MACE-MPA-0 (machine-learned potential) gives cubic KLaSnRuO₆ [F4̄3m, No. 216] a unit cell volume (Z = 4) of 527.0 Å³. MACE-MPA-0 (machine-learned potential) predicts that orthorhombic BaCa₃Zn₂N₄ [Amm2, No. 38] has a volume of the conventional unit cell of 366.1 Å³, a number of atoms in the cell of 20 and a volume per atom of 18.31 Å³. DFT (r2SCAN) gives cubic Er₇P₂Se₆ [Fm3̄m, No. 225] a volume of the conventional unit cell of 1435 Å³ and a number of atoms in the cell of 60. r2SCAN+rVV10 gives orthorhombic Cs₂Pd₃Se₄ [Fmmm, No. 69] a unit cell volume of 1016 Å³ and a number of atoms in the cell of 36. DFT (r2SCAN) gives trigonal PbUZrO₆ [P3̄1c, No. 163] a unit-cell volume (18 atoms) of 287.1 Å³. GFN1-xTB (tight binding) gives hexagonal ordered W₀.₇₅Mo₀.₂₅Se₂ [P6̄m2, No. 187] a unit cell volume of 228.5 Å³ and a number of atoms in the cell of 12. DFT (r2SCAN) gives cubic Mn₆ZnGaC₂ [Fm3̄m, No. 225] a volume of the unit cell of 502.4 Å³ and a number of formula units Z of 4. hybrid DFT (HSE06) gives Fe2CoZn [P4mm] a unit-cell volume of 49.79 Å³ and a number of formula units Z of 1. hybrid DFT (HSE06) gives tetragonal Y₂Sc₄In₂PN [I4/mmm, No. 139] a unit cell volume of 438.2 Å³ and a number of formula units Z of 2. vdW-DF-cx gives tetragonal ordered Mg₀.₇₅Zn₀.₂₅O [P4/mmm, No. 123] a unit cell volume of 77.65 Å³ and a number of atoms in the cell of 8. DFT-PBEsol predicts that orthorhombic Ca₅MgGe₂O₂ [Imm2, No. 44] has a cell volume V of 389.1 Å³ and a number of formula units Z of 2. DFT-PBEsol gives tetragonal Ag₈In [I4/mmm, No. 139] a conventional cell volume of 308.3 Å³, a number of formula units Z of 2 and a volume per atom of 17.13 Å³.